DFT results

1. CrRh2O6 (P-31m): r2SCAN distance to the convex hull 125 meV/atom, cohesive energy 4.73 eV atom⁻¹, total density of states (TDOS) at EF 0.35 per eV per atom, unrenormalized Sommerfeld coefficient γ0 7.38 mJ/(mol K²), D_calc 6.60 g/cm3
2. VMo2B4 (Immm): r2SCAN distance to the convex hull 24 meV/atom, cohesive energy 6.42 eV atom⁻¹, total density of states (TDOS) at EF 0.34 per eV per atom, unrenormalized Sommerfeld coefficient γ0 5.67 mJ/(mol K²), D_calc 7.34 g/cm3